orthorhombic AlBN$_{2}$ (space group No. 26) by r²SCAN -> unit-cell volume (Z = 2) 64.47 Å³, volume per atom 8.058 Å³